Computed values

GGA-PBE gives Cd3AsSb (space group Cmme) a cell volume (20 atoms) of 585.5 Å³.
HSE predicts that Ga2Al3CoSc3 (space group P-62m) has a volume of the conventional unit cell of 153.2 Å³ and a number of atoms in the cell of 9.
GGA-PBEsol predicts that ZnLi2SiS4 (space group I-4) has a unit cell volume of 304.7 Å³ and a number of formula units Z of 2.
vdW-DF predicts that OsCrTa2 (space group P4/mmm) has a cell volume of 63.67 Å³ and a number of formula units Z of 1.